{"compound": "amorphous GeO₂-BaO-SiO₂ (molar ratio 39:37:24)", "method": "r2SCAN+rVV10", "remark": "a learned potential made the glass", "harmonic heat capacity (100 K) [J/(g K)]": 0.209, "harmonic heat capacity (150 K) [J/(g K)]": 0.286, "harmonic heat capacity (200 K) [J/(g K)]": 0.344, "harmonic heat capacity (250 K) [J/(g K)]": 0.389, "harmonic heat capacity (300 K) [J/(g K)]": 0.424, "harmonic heat capacity (400 K) [J/(g K)]": 0.475}